Sn(SO₄)₂ (P2₁/c, monoclinic) was studied in r²SCAN, where its density of states effective mass for electrons equals 0.65 m₀, its effective DOS Nc (T = 300 K) equals 1.3e+19 cm^-3, its CB1–CB2 separation equals 0.72 eV, its mh* equals 23 m₀, its hole density-of-states effective mass equals 17 m₀ and its valence-band effective DOS at room temperature equals 1.8e+21 cm^-3.

Within SevenNet-l3i5 (machine-learned potential), the (010) surface of Zr2NiS4 (Cm) (9.1 Å film) is found to have a surface energy of 0.8 J m⁻².

Ca₃BiSb (Pmmn, orthorhombic) was studied in HSE06, where its theoretical lowest direct bandgap equals 1.08 eV, its theoretical band gap including spin-orbit coupling equals 0.82 eV and its theoretical lowest direct energy gap with spin–orbit effects equals 0.88 eV.

Within PBEsol, a nanosheet of NiBi₂F₈ is found to have an electron affinity of 6.1 eV.

Within r²SCAN, TaTi (Pmmm, orthorhombic) (superlattice with a 1 + 1 repeat) is found to have an average volume per atom of 18 A^3/atom.

Within r²SCAN+rVV10, CsNaZrSe₃ (Cmcm, orthorhombic) is found to have a density of states effective mass for electrons of 1.1 m₀, an effective DOS Nc (T = 300 K) of 2.8e+19 cm^-3, a CB1–CB2 separation of 0.92 eV, a mh* of 1.1 m₀, a hole density-of-states effective mass of 2.7 m₀ and a valence-band effective DOS at room temperature of 1.1e+20 cm^-3.

Within PBEsol+DMFT, HfRhIn₅ (P4/mmm, tetragonal) is found to have a largest long-lived d-shell local moment in the paramagnetic state of 0.026 μB, a maximum instantaneous local moment of a d shell of 1.115 μB and a mass enhancement m*/m of 1.019.

A native O interstitial in rutile (TiO₂) was studied in DD-RSH-CAM (remark: further charges may be stable), where its transition level (0/2−) above Ev equals 2.45 eV and its transition level (0/2−) below Ec equals 1.63 eV.

Within r²SCAN+rVV10 shifted to the HSE06 gap, Rb₃LuP₂ (Ibam, orthorhombic) is found to have a RI (long-wavelength limit) of 2.28, an ε∞ of 5.20, a RI at 589 nm of 2.63, a static electronic birefringence of 0.079, an optical anisotropy Δn (589 nm) of 0.110 and a direct absorption onset at α = 1 μm⁻¹ of 2.33 eV.

PdCu on top of Ga₂AsSb(110) was studied in r²SCAN with HSE06 band edges (remark: this method failed its lab check), where its electron injection barrier equals 0.18 eV and its hole injection barrier equals 0.23 eV.

Within r²SCAN, CrCuAl2 (P4/mmm) is found to have a formation energy per atom of -0.2 eV per atom.

Within r²SCAN, SrCo₄Ga₈ (I4/mmm, tetragonal) is found to have a formation energy per atom of -0.2 eV per atom.